{"compound": "LiAuF4", "space_group": "I4/mcm", "method": "r2SCAN+rVV10", "conventional cell volume [Å³]": 286.8, "number of atoms in the cell": 24}
{"compound": "SiAs", "space_group": "R-3m", "method": "HSE06+D3(BJ)", "conventional cell volume (hexagonal axes) [Å³]": 256.6, "number of atoms in the cell": 12}
{"compound": "Cs2TlRhF6", "space_group": "Fm-3m", "method": "DFT-PBEsol", "conventional cell volume (40 atoms) [Å³]": 771.2}
{"compound": "KGdAuSe3", "space_group": "Cmcm", "method": "r2SCAN+rVV10", "conventional cell volume [Å³]": 645.4, "number of atoms in the cell": 24}
{"compound": "Ta2TeSe3", "space_group": "P-6m2", "method": "r2SCAN+rVV10", "conventional cell volume [Å³]": 283.2, "number of atoms in the cell": 12}
{"compound": "LaTaNbCu2", "space_group": "I-4m2", "method": "optB88-vdW", "conventional cell volume (10 atoms) [Å³]": 196.5, "volume per atom [Å³]": 19.65}
{"compound": "CsYCdTe3", "space_group": "Cmcm", "method": "DFT-PBE", "conventional cell volume [Å³]": 939.2, "number of formula units Z": 4, "volume per atom [Å³]": 39.13}
{"compound": "Ag2Li2MoO4", "space_group": "C2/m", "method": "DFT (r2SCAN)", "conventional cell volume [Å³]": 218.2, "number of atoms in the cell": 18}
{"compound": "MgNiGa5", "space_group": "P4/mmm", "method": "DFT (r2SCAN)", "conventional cell volume (Z = 1) [Å³]": 113.7, "volume per atom [Å³]": 16.24}
{"compound": "Sr2AuP", "space_group": "Fm-3m", "method": "TM", "conventional cell volume (16 atoms) [Å³]": 414.6, "volume per atom [Å³]": 25.91}
{"compound": "RuIn2", "space_group": "P4/mmm", "method": "DFT-PBEsol", "conventional cell volume [Å³]": 62.15, "number of formula units Z": 1}
{"compound": "BaGe2S5", "space_group": "Cm", "method": "DFT (r2SCAN)", "conventional cell volume [Å³]": 399.7, "number of atoms in the cell": 16}
{"compound": "BaSn3S4", "space_group": "Cmmm", "method": "DFT (r2SCAN)", "conventional cell volume [Å³]": 429.5, "number of atoms in the cell": 16}
{"compound": "SnGe2N4", "space_group": "P21/m", "method": "DFT (r2SCAN)", "conventional cell volume (Z = 2) [Å³]": 191.9}
{"compound": "HfZr2NiRu2", "space_group": "I4mm", "method": "DFT-PBEsol", "conventional cell volume [Å³]": 395.8, "number of formula units Z": 4, "volume per atom [Å³]": 16.49}
{"compound": "CaLa2Sc", "space_group": "R-3m", "method": "DFT (r2SCAN)", "conventional cell volume (hexagonal axes, 12 atoms) [Å³]": 423.0}
{"compound": "TeI", "space_group": "P-1", "method": "r2SCAN+D3(BJ)", "conventional cell volume (8 atoms) [Å³]": 313.2}
{"compound": "Hf3Zr2N5", "space_group": "Immm", "method": "PET-OMAD-S (machine-learned potential)", "conventional cell volume (20 atoms) [Å³]": 230.6}
{"compound": "KNi2CoO6", "space_group": "P1", "method": "r2SCAN+U", "conventional cell volume (40 atoms) [Å³]": 488.4}
{"compound": "Ag2HgSnS2Se2", "space_group": "Fmm2", "method": "optPBE-vdW", "conventional cell volume [Å³]": 883.9, "number of atoms in the cell": 32}
{"compound": "Ca2YFe3Sn2O12", "space_group": "P1", "method": "r2SCAN+U", "conventional cell volume [Å³]": 1011, "number of formula units Z": 4, "volume per atom [Å³]": 12.64}
{"compound": "Ba3SeTe2", "space_group": "P-3m1", "method": "PET-MAD-S 1.6 (machine-learned potential)", "conventional cell volume (6 atoms) [Å³]": 246.5, "volume per atom [Å³]": 41.08}
{"compound": "C7H9BrCuN", "space_group": "C2/c", "method": "r2SCAN+rVV10", "conventional cell volume [Å³]": 1529, "number of atoms in the cell": 152}
{"compound": "Y3RuSe2", "space_group": "Immm", "method": "DFT (r2SCAN)", "conventional cell volume (Z = 2) [Å³]": 289.3}